Computed values

crystal & symmetry & method & remark & K/μ & longitudinal sound velocity [km s⁻¹] & S-wave velocity VS [km s⁻¹] & average sound velocity [km s⁻¹] & θD [K] & lower limit of lattice thermal conductivity [W/m-K] & measured \\
\hline
SrMg4Ge3 & P4/mmm & r2SCAN & metallic, and in good metals electrons carry most of the heat & 1.24 & 5.48 & 3.41 & 3.76 & 396 & 0.86 & - \\
Pd4VZr2As4 & Pm & r2SCAN & metallic, and in good metals electrons carry most of the heat & 2.38 & 4.96 & 2.57 & 2.88 & 330 & 0.83 & - \\
CuRhLaP2 & I-4m2 & r2SCAN & metallic, and in good metals electrons carry most of the heat & 1.95 & 5.35 & 2.95 & 3.29 & 384 & 0.96 & - \\
ruthenium monosulfide (RuS) & P4/nmm & r2SCAN+rVV10 & metallic, and in good metals electrons carry most of the heat & 1.98 & 4.25 & 2.34 & 2.61 & 296 & 0.73 & - \\
mercury telluride (HgTe) & Pnma & r2SCAN+rVV10 & - & 2.49 & 2.05 & 1.05 & 1.17 & 109 & 0.22 & HgTe (F-43m): longitudinal speed of sound 2.76 km/s (298 K); HgTe (zincblende, F-43m): Debye temperature 143 K (T → 0 limit, from elastic constants, ultrasonic pulse superposition) \\
Rh2Mg3Sr4 & C2/m & r2SCAN & metallic, and in good metals electrons carry most of the heat & 1.95 & 3.46 & 1.91 & 2.13 & 203 & 0.41 & - \\
ordered CaCuSb0.5As0.5 & P-6m2 & r2SCAN & - & 1.52 & 4.81 & 2.85 & 3.15 & 337 & 0.75 & - \\
BiCu2BaSb & P4/nmm & r2SCAN+rVV10 & metallic, and in good metals electrons carry most of the heat & 2.20 & 3.52 & 1.87 & 2.09 & 215 & 0.48 & - \\
LiIn(CN2)2 & Pbcn & r2SCAN & - & 2.82 & 5.49 & 2.69 & 3.02 & 395 & 1.2 & - \\
Ge5Te6 & C2/m & r2SCAN+rVV10 & - & 2.39 & 3.28 & 1.70 & 1.90 & 189 & 0.41 & - \\
V4MnMgO12 & C2 & r2SCAN+U & - & 1.84 & 5.55 & 3.12 & 3.47 & 431 & 1.1 & - \\
Cr3Ta3N & Fd-3m & r2SCAN & metallic, and in good metals electrons carry most of the heat & 1.82 & 5.90 & 3.33 & 3.70 & 465 & 1.2 & - \\
Be2Cs2S3 & C2/c & r2SCAN+rVV10 & - & 2.57 & 3.06 & 1.55 & 1.73 & 169 & 0.37 & - \\
Ni2TaB4 & Immm & r2SCAN & metallic, and in good metals electrons carry most of the heat & 1.97 & 7.11 & 3.92 & 4.36 & 635 & 2.0 & - \\
Rh3Gd & P6_3/mmc & r2SCAN & metallic, and in good metals electrons carry most of the heat & 2.73 & 4.85 & 2.41 & 2.70 & 311 & 0.81 & - \\
SnMgK2Se4 & I-42m & r2SCAN+rVV10 & - & 1.59 & 3.46 & 2.02 & 2.25 & 221 & 0.46 & - \\
Y2Pt4AgGa3 & P-4m2 & r2SCAN & metallic, and in good metals electrons carry most of the heat & 4.98 & 3.90 & 1.55 & 1.76 & 197 & 0.55 & - \\
MgZn2Al6 & C2/m & r2SCAN & metallic, and in good metals electrons carry most of the heat & 2.65 & 5.82 & 2.91 & 3.27 & 384 & 1.0 & - \\
II-FeNaP2O7 & - & r2SCAN+U & - & 1.67 & 6.67 & 3.85 & 4.28 & 560 & 1.5 & - \\
MgCa4 & C2/m & r2SCAN & metallic, and in good metals electrons carry most of the heat & 2.68 & 4.36 & 2.18 & 2.44 & 215 & 0.42 & - \\
ordered Ba0.25Sr0.25Ca0.5S & Imma & r2SCAN+rVV10 & - & 1.58 & 5.48 & 3.21 & 3.56 & 357 & 0.75 & - \\
AgCuZnF6 & P-31c & r2SCAN & - & 3.63 & 4.28 & 1.92 & 2.17 & 275 & 0.82 & - \\
CuNiFeGe2 & Pmma & r2SCAN & metallic, and in good metals electrons carry most of the heat & 1.87 & 5.39 & 3.01 & 3.35 & 423 & 1.1 & - \\
CrTa3P6O24 & R3 & r2SCAN+U & - & 1.45 & 5.64 & 3.39 & 3.75 & 463 & 1.2 & - \\